compound, space group, functional, remark, result
AlAu2BO4, "I-4, tetragonal", DFT-r2SCAN, -, total magnetic moment per formula unit 0.00 μB
Be2F8K3Na, "P-3m1, trigonal", DFT-PBE, -, total spin moment 0.00 μB per formula unit
Ba2O6SrTe, "R-3, rhombohedral", r2SCAN+rVV10, -, magnetic moment per formula unit 0.00 μB
Fe4SeTe3, "P4mm, tetragonal", DFT (LDA), another spin order may be lower, magnetic moment 8.91 μB/formula unit
TaRu2Te6, C2/m, r2SCAN+rVV10, -, total spin moment 0.39 μB/formula unit
Bi2O6Sr, "P-31m, trigonal", DFT-HSE06, -, magnetic moment 0.00 μB per formula unit
Sr2Co2O5, Ima2, r2SCAN0, in its own antiferromagnetic order, total spin moment 0.00 μB/formula unit
stishovite (O2Si), "P42/mnm, tetragonal", DFT-r2SCAN, -, magnetic moment per formula unit 0.00 μB
half-Heusler PtSbSc, "F-43m, cubic", DFT-r2SCAN, -, magnetic moment 0.00 μB/formula unit
AgCdGaTe3, Cm, r2SCAN+rVV10, -, magnetic moment 0.00 μB per formula unit
cubic Heusler GaMn3, -, WC, not the ground state, total magnetic moment per formula unit 6.04 μB
Bi3ClS2Se2, "C2/m, monoclinic", r2SCAN+D4, -, net magnetic moment 0.00 μB/formula unit